AsPS4 (C2221) by HSE06+D3 -> total spin moment per formula unit 0.00 μB
NdCu2Ge2 (I4/mmm) by PBEsol (remark: 4f moments left out) -> total spin moment per formula unit 0.00 μB
AuCuCs2O2 (Imm2) by r²SCAN -> total spin moment per formula unit 0.00 μB
CrSc7B16 (P6/mmm) by r²SCAN (remark: the magnetic order is undecided) -> total spin moment per formula unit 1.24 μB